First-principles data

- LaRbKCsI₆ (space group R3, No. 146): r²SCAN volume of the unit cell (hexagonal axes) 1650 Å³, number of atoms in the cell 30
- GaMoTa₂ (space group P4/mmm, No. 123): DFT-LDA volume of the unit cell 63.72 Å³, number of atoms in the cell 4
- IrCo2NiSi8 (space group R3m): GGA-PBE volume of the unit cell (hexagonal axes) 490.4 Å³, number of formula units Z 3
- Cs2TeSe2 (space group Cmc21): r²SCAN+rVV10 volume of the unit cell (20 atoms) 769.4 Å³
- IrRu₂ (space group P3̄m1, No. 164): GGA-PBEsol volume of the unit cell (3 atoms) 40.77 Å³
- Ni₂ScAs₂ (space group P4/nmm, No. 129): r²SCAN volume of the unit cell (10 atoms) 149.9 Å³
- NbTi₃As₂ (space group I4mm, No. 107): r²SCAN volume of the unit cell (Z = 2) 193.2 Å³, volume per atom 16.10 Å³
- InGa2Sb3 (space group I-4m2): GGA-PBEsol volume of the unit cell 366.5 Å³, number of atoms in the cell 12, volume per atom 30.54 Å³
- AgLi₇O₄ (space group P4̄3m, No. 215): rSCAN volume of the unit cell (12 atoms) 113.0 Å³, volume per atom 9.416 Å³
- TaAgCs₂S₄ (space group Fddd, No. 70): GGA-PBEsol volume of the unit cell (Z = 8) 2019 Å³
- SnCu₂TeS₂ (space group Cc, No. 9): SevenNet-0 (machine-learned potential) volume of the unit cell 557.0 Å³, number of atoms in the cell 24
- HfTiNbIn (space group P4mm): GGA-PBEsol volume of the unit cell (Z = 1) 76.25 Å³
- GaIn₃N₄ (space group Pm, No. 6): GFN1-xTB (tight binding) volume of the unit cell 128.8 Å³, number of formula units Z 1, volume per atom 16.10 Å³
- In₂Au₂CaBa (space group C2/m, No. 12): MACE-MPA-0 (machine-learned potential) volume of the unit cell 338.4 Å³, number of formula units Z 2
- Ge₁₁Sn (space group P3m1, No. 156): r²SCAN volume of the unit cell 286.3 Å³, number of atoms in the cell 12
- NpSbTe (space group P4/nmm, No. 129): HSE volume of the unit cell (6 atoms) 174.7 Å³, volume per atom 29.12 Å³
- Ca3BeTiN4 (space group C2): r²SCAN volume of the unit cell 469.4 Å³, number of atoms in the cell 36
- SiSn (space group Fm3̄m, No. 225): GGA-PBEsol volume of the unit cell 173.7 Å³, number of formula units Z 4
- Ga₃In₂ (space group Fdd2, No. 43): r²SCAN volume of the unit cell (40 atoms) 871.2 Å³, volume per atom 21.78 Å³
- WHfN₂ (space group Pmm2, No. 25): GGA-PBE volume of the unit cell (Z = 1) 44.17 Å³
- Rh₂LaB₂C (space group I4/mmm, No. 139): GGA-PBEsol volume of the unit cell (12 atoms) 152.2 Å³, volume per atom 12.69 Å³
- LiNaBi2Se4 (space group P2/m): PET-MAD-S 1.6 (machine-learned potential) volume of the unit cell 205.8 Å³, number of formula units Z 1
- Sn₂Rb₂O₃ (space group R3̄m, No. 166): r²SCAN+rVV10 volume of the unit cell (hexagonal axes) 475.0 Å³, number of atoms in the cell 21, volume per atom 22.62 Å³
- Mg₁₅SrC₈ (space group F4̄3m, No. 216): r²SCANh volume of the unit cell (96 atoms) 1347 Å³